When Mg4S2SeTe [Cm] is calculated with HSE12s+SOC, the theoretical smallest direct gap is 1.738 eV.
When Y2Ga [Pmmn] is calculated with r2SCAN meta-GGA, the mean Bader basin volume (Y) is 19.9 Å³ and the mean Bader basin volume (Ga) is 36.9 Å³.